DFT results

Rb6H4S (Cmcm, no. 63) by r2SCAN+rVV10 => energy above hull 26 meV/atom, cohesive energy 2.09 eV/atom, density 2.85 g/cm³
Pb4SnSe2Te3 (R3m), -1.5% biaxial strain in the (0001) plane by GFN1-xTB (tight binding) => energy relative to the unstrained cell 3.303 meV/atom, mean in-plane stress, positive in tension -1.260 GPa
HfBa2O4 (Pbam, no. 55) by HSE06 => calculated band gap 4.40 eV
zinc-blende GaN (F-43m), self-trapped hole by r²SCAN (remark: no self-trapped carrier was found) => trapping energy 0.00 eV